Calculated properties

- Nb2GaN (P63/mmc): r2SCAN meta-GGA niobium 4d occupation number per atom 3.9, Nb 4d-band center vs. EF (occupied states) -3.14 eV, gallium 4s occupation number per atom 1.1, Ga 4s-band center vs. EF (occupied states) -6.80 eV, gallium 4p occupation number per atom 2.1, Ga 4p-band center vs. EF (occupied states) -3.54 eV
- Li8N2Se (I41md): r2SCAN meta-GGA shear modulus 38.2 GPa, E-modulus 92.3 GPa, transverse contraction ratio 0.21, calculated density 2.21 g/cm³, bulk modulus 52.8 GPa, universal elastic anisotropy (AU) 0.07
- GeS2 (I-42d), H_i defect, in the growth limit that most favours this defect: r2SCAN with HSE06 band edges formation energy in the +1 charge state with the Fermi level at the valence band maximum -0.46 eV, formation energy in the 0 charge state with the Fermi level at the valence band maximum 2.01 eV, formation energy in the -1 charge state with the Fermi level at the valence band maximum 4.01 eV
- MgHg2Se3(010) slab (Imm2), terminated by HgSe over MgSe: r2SCAN+rVV10 surface energy σ 0.32 J/m^2
- VNi2Cu (P4/mmm): r2SCAN meta-GGA plasma frequency 5.16 eV, root-mean-square Fermi velocity 3.48 ×10⁵ m/s, electrical resistivity times electron MFP 7.10 ×10⁻¹⁶ Ω m², min. plasma freq. 4.83 eV, largest intraband plasma frequency 5.31 eV, figure of merit ρλ along the optimal transport axis 6.45 ×10⁻¹⁶ Ω m²
- K2ZnCr4O14·2H2O (P-1), holes: r2SCAN + spin-orbit coupling (remark: The holes are so heavy that they may hop rather than move in bands, which the calculation assumes) S (300 K, doping 1e+18 cm⁻³) 751 μV/K, S (300 K, doping 1e+19 cm⁻³) 552 μV/K, S (300 K, doping 1e+20 cm⁻³) 354 μV/K, S (300 K, doping 1e+21 cm⁻³) 158 μV/K
- Y2Au2In (P4/mbm): r2SCAN meta-GGA formation enthalpy -0.91 eV/atom
- Cu2ZnSnSe2Te2 (P1), P1 site ordering, fraction of unlike pairs = 50%: r2SCAN meta-GGA (remark: doubtful: it includes the strain energy of another functional's geometry) E − E(C2 ordering) 59.15 meV/atom
- tetragonal PaAs2 (001)/cubic PmPo (100): r2SCAN+rVV10 work of separation W_sep 0.99 J/m^2, shortest nearest-neighbor distance across the interface 2.87 Å, work function difference (PaAs2 minus PmPo) 1.34 eV
- La2PoH4 (R-3m), V_H^0 defect (10-fold site), 49-atom host supercell: r2SCAN+rVV10 calculated width of the largest electronic gap close to EF 0.802 eV, calculated ε(lowest unoccupied) − ε(highest occupied) 0.802 eV
- BaCuCl3 (Cmcm), temperature: 900, bands: hse06, carriers: electrons, doping: 19: strained cells' levels (r2SCAN, without spin-orbit coupling) electron DP constant 1.0 eV
- Co3RhGa4 (Pmmm): r2SCAN meta-GGA Co 3d PDOS at EF (states/eV/Co atom) 0.46, Rh 4d PDOS at EF (states/eV/Rh atom) 0.30, Ga 4s PDOS at EF (states/eV/Ga atom) 0.014, Ga 4p PDOS at EF (states/eV/Ga atom) 0.12
- Sr8Mg2Ga (C2/m): r2SCAN meta-GGA elastic stiffness constant C44 12.2 GPa, elastic stiffness constant C55 7.7 GPa, elastic stiffness constant C66 10.8 GPa, elastic stiffness constant C15 -4.4 GPa, elastic stiffness constant C25 2.0 GPa, elastic stiffness constant C35 0.0 GPa
- BaIn2Se4 (Fddd), Fe_In defect, 32h site at (0.09, 0.3, 0.25), under the most favorable growth conditions for the defect: r2SCAN+rVV10 with HSE06 band edges (remark: further charges may be stable) defect formation energy at mid-gap 0.36 eV
- Sc5HfZn4 (P4/mmm): r2SCAN meta-GGA mean Bader basin volume V_Bader of Sc 12.6 Å³, mean Bader basin volume V_Bader of Hf 32.6 Å³, mean Bader basin volume V_Bader of Zn 24.7 Å³
- face-centered cubic rhodium (110)/cubic indium antimonide (110): r2SCAN+rVV10 (remark: this method failed a lab check: work of separation) work of separation W_sep 3.09 J/m^2
- RbKMnCl4 (P21/m): r2SCAN+U+rVV10 effective hole mass parallel to b 0.75 m_e
- Li4CoMn3O8 (C2/m): r2SCAN+U shifted to the HSE06 gap long-wavelength refractive index 2.18, optical permittivity ε_opt 4.75, index of refraction at 589 nm 2.34, double refraction at long wavelengths 0.182, 589 nm birefringence 0.222, optical absorption edge at 1 μm⁻¹ (direct transitions only) 2.29 eV
- Ta3Be2 (P4/mbm): r2SCAN meta-GGA electric field gradient (EFG) Vzz at beryllium nuclei 0.13 ×10²¹ V/m², Be-site field-gradient asymmetry parameter 0.25, Be quadrupolar coupling constant CQ (absolute value) 0.168 MHz, highest Be NQR frequency 0.085 MHz
- Mg4SnSe5 (R-3m): DFT (PBEsol) formation enthalpy -1.07 eV/atom
- TcH3C2O2Cl2 (P-1): r2SCAN+rVV10 splitting between the top valence band and the next same-spin band 0.01 eV
- Fe3Pd4Cu (P4/mmm): r2SCAN meta-GGA saturation magnetisation μ_0M_s 1.15 T, spin polarisation P(EF) -58 %
- Zr3ZnAl3Ge2 (P-62m): r2SCAN meta-GGA imaginary part of the dielectric constant due to interband transitions at 0.5 eV 28, imaginary part of the dielectric constant due to interband transitions at 0.75 eV 26, imaginary part of the dielectric constant due to interband transitions at 1 eV 28, imaginary part of the dielectric constant due to interband transitions at 1.25 eV 27, imaginary part of the dielectric constant due to interband transitions at 1.5 eV 27, imaginary part of the dielectric constant due to interband transitions at 2 eV 23
- Ta3Ag (Cmmm): r2SCAN meta-GGA Ta 5d PDOS at EF (states/eV/Ta atom) 0.80, Ag 4d PDOS at EF (states/eV/Ag atom) 0.062